DFT results

r²SCAN gives La12Co6Ni (space group Im-3) a ρ of 6.80 g/cm^3.